Calculations on tetragonal lithium calcium orthosilicate in I4̄2m with r2SCAN yield a cell volume (16 atoms) of 163.5 Å³.
With r2SCAN, we obtain for monoclinic Ag₇Au₂ in C2/m a cell volume of 311.9 Å³ and a number of formula units Z of 2.
Calculations on Y3ZnAl2 in P4/mmm with r2SCAN yield a cell volume (6 atoms) of 138.9 Å³ and a volume per atom of 23.15 Å³.
With r²SCAN-L, we obtain for trigonal Ru₂CuAl₉ in P3̄m1 a cell volume of 170.7 Å³, a number of atoms in the cell of 12 and a volume per atom of 14.22 Å³.